Calculated properties

Within r2SCAN+U, Mn3CrO8 (space group P63mc) (at 600 K) is found to have a median free path (heat carriers) of 34 nm, a median speed (heat carriers) of 4.0 km/s and a median lifetime (heat carriers) of 8.4 ps.

Ge2TeSe (space group Pm, monoclinic) (at 300 K) was studied in r2SCAN+rVV10, where its median free path (heat carriers) equals 9.1 nm, its median speed (heat carriers) equals 1.6 km/s and its median lifetime (heat carriers) equals 5.5 ps.

Within DFT-r2SCAN, lead magnesium oxide (PbMgO3) (space group R3c, rhombohedral) (at 600 K) is found to have a median free path (heat carriers) of 33 nm, a median speed (heat carriers) of 2.8 km/s and a median lifetime (heat carriers) of 10 ps.

CuFeCr4Se4S4 (space group F-43m) (at 300 K) was studied in DFT-r2SCAN, where its median free path (heat carriers) equals 93 nm, its median speed (heat carriers) equals 2.7 km/s and its median lifetime (heat carriers) equals 27 ps.

KCrSe2 (space group R-3m) (at 600 K) was studied in DFT-r2SCAN, where its median free path (heat carriers) equals 7.8 nm, its median speed (heat carriers) equals 2.2 km/s and its median lifetime (heat carriers) equals 3.4 ps.

Within r2SCAN+rVV10, AgSbS2 (space group Pnma, orthorhombic) (at 300 K) is found to have a median free path (heat carriers) of 6.8 nm, a median speed (heat carriers) of 1.4 km/s and a median lifetime (heat carriers) of 4.9 ps.

Within DFT-r2SCAN, Ni2B (space group I4/mcm) (at 600 K) is found to have a median free path (heat carriers) of 10 nm, a median speed (heat carriers) of 3.3 km/s and a median lifetime (heat carriers) of 2.7 ps.

cadmium manganese oxide (CdMn2O4) (space group I41/amd, tetragonal) (at 600 K) was studied in r2SCAN+U, where its median free path (heat carriers) equals 11 nm, its median speed (heat carriers) equals 2.8 km/s and its median lifetime (heat carriers) equals 4.7 ps.

Sr3Ge2B6O16 (space group P-1, triclinic) (at 600 K) was studied in DFT-r2SCAN, where its median free path (heat carriers) equals 11 nm, its median speed (heat carriers) equals 3.1 km/s and its median lifetime (heat carriers) equals 3.3 ps.

Within DFT-r2SCAN, SbBO4 (space group I41/amd, tetragonal) (at 600 K) is found to have a median free path (heat carriers) of 26 nm, a median speed (heat carriers) of 4.3 km/s and a median lifetime (heat carriers) of 6.3 ps.

copper chromium sulfide (CuCrS2) (space group R3m, rhombohedral) (at 300 K) was studied in DFT-r2SCAN, where its median free path (heat carriers) equals 27 nm, its median speed (heat carriers) equals 2.9 km/s and its median lifetime (heat carriers) equals 7.2 ps.

Within DFT-r2SCAN, BaPdRhO6 (space group P312) (at 300 K) is found to have a median free path (heat carriers) of 13 nm, a median speed (heat carriers) of 2.5 km/s and a median lifetime (heat carriers) of 6.6 ps.

Within DFT-r2SCAN, gallium fluoride (GaF3) (space group Cmcm, orthorhombic) (at 300 K) is found to have a median free path (heat carriers) of 24 nm, a median speed (heat carriers) of 2.7 km/s and a median lifetime (heat carriers) of 7.2 ps.

double perovskite Sr2LuRuO6 (at 600 K) was studied in DFT-r2SCAN, where its median free path (heat carriers) equals 10 nm, its median speed (heat carriers) equals 2.8 km/s and its median lifetime (heat carriers) equals 3.7 ps.

Within DFT-r2SCAN, sodium cobalt selenide (Na6CoSe4) (space group P63mc, hexagonal) (at 300 K) is found to have a median free path (heat carriers) of 17 nm, a median speed (heat carriers) of 1.9 km/s and a median lifetime (heat carriers) of 7.7 ps.

lithium barium antimonide (LiBaSb) (space group P63/mmc, hexagonal) (at 600 K) was studied in r2SCAN+rVV10, where its median free path (heat carriers) equals 11 nm, its median speed (heat carriers) equals 1.8 km/s and its median lifetime (heat carriers) equals 6.2 ps.

Sr3AsP (space group P21/c, monoclinic) (at 600 K) was studied in r2SCAN+rVV10, where its median free path (heat carriers) equals 12 nm, its median speed (heat carriers) equals 2.0 km/s and its median lifetime (heat carriers) equals 5.7 ps.

molybdenum phosphide (MoP) (space group P-6m2, hexagonal) (at 600 K) was studied in DFT-r2SCAN, where its median free path (heat carriers) equals 43 nm, its median speed (heat carriers) equals 3.9 km/s and its median lifetime (heat carriers) equals 11 ps.

VF4 (space group P21/c) (at 300 K) was studied in r2SCAN+U+rVV10, where its median free path (heat carriers) equals 3.1 nm, its median speed (heat carriers) equals 2.5 km/s and its median lifetime (heat carriers) equals 1.3 ps.

Within DFT-r2SCAN, calcium scandium gallium sulfide (CaScGaS4) (space group Imma, orthorhombic) (at 300 K) is found to have a median free path (heat carriers) of 69 nm, a median speed (heat carriers) of 3.2 km/s and a median lifetime (heat carriers) of 22 ps.

lead cadmium iodide (Pb2CdI6) (space group P-31m, trigonal) (at 300 K) was studied in r2SCAN+rVV10, where its median free path (heat carriers) equals 16 nm, its median speed (heat carriers) equals 1.2 km/s and its median lifetime (heat carriers) equals 11 ps.

Within DFT-r2SCAN, CaAl2Ge2O8 (space group P-3, trigonal) (at 300 K) is found to have a median free path (heat carriers) of 48 nm, a median speed (heat carriers) of 3.1 km/s and a median lifetime (heat carriers) of 12 ps.

Ba2Co2ClF7 (space group P21/m, monoclinic) (at 300 K) was studied in r2SCAN+U, where its median free path (heat carriers) equals 7.1 nm, its median speed (heat carriers) equals 2.2 km/s and its median lifetime (heat carriers) equals 3.3 ps.

Within DFT-r2SCAN, indium aluminum phosphide (In3AlP4) (space group P-43m, cubic) (at 300 K) is found to have a median free path (heat carriers) of 430 nm, a median speed (heat carriers) of 2.5 km/s and a median lifetime (heat carriers) of 180 ps.